1. Cs₂RbPdF₆ (I4/mmm): HSE06 calculated lowest direct bandgap 2.93 eV
2. CsPuSe₂ (R-3m): r2SCAN+rVV10 shifted to the HSE06 gap long-wavelength refractive index 2.27, ion-clamped dielectric constant 5.16, n(589 nm) 2.49, long-wavelength birefringence 0.212, Δn(589 nm) 0.407, energy at which direct absorption first reaches 1 per micrometre 2.28 eV
3. BaPbSiS₄ (P2₁/m): r2SCAN+rVV10 ΔE_hull 0.0 meV per atom, cohesive energy (E_coh) 4.55 eV per atom, calculated density 4.68 g cm⁻³, formation energy with SOC -1.304 eV per atom
4. La₂Ta₂O₇F₂ (C2/m), evaluated at temperature T = 600 K: r2SCAN median heat-carrier MFP 9.9 nm, median heat-carrier speed 2.6 km/s, median relaxation time τ of the heat carriers 3.0 ps
5. trinickel phosphide (I-4): LDA net magnetization 0.00 μB per atom
6. NaAlH₂ (Pm): r2SCAN splitting of the top two valence bands 2.14 eV
7. C14 MgCo₂ (P6₃/mmc): r2SCAN calculated Eg 0.00 eV
8. BeAs₂ (C2/c), at p = 16 GPa: HSE06 a-axis length 10.14 Å, b-axis lattice constant 10.14 Å, unit cell dimension c 7.947 Å, calculated density 5.454 g cm⁻³, mean NN distance 2.108 Å, shortest center-to-vertex distance in the Be coordination polyhedron 2.088 Å